According to MACE-MPA-0 (machine-learned potential), CdHgTe2 (Cm) has a unit-cell volume (8 atoms) of 295.2 Å³.

According to r²SCAN+rVV10, CdIn<sub>2</sub>O<sub>2</sub>Br<sub>4</sub> (P2<sub>1</sub>/c) has a unit-cell volume (18 atoms) of 442.8 Å³.